Computed values

At the EAM (force field) level, CoNiAl6 (space group P-6m2) shows a frequency of the lowest Γ-point optical mode (negative values denote imaginary frequencies) of 25.70 1/cm.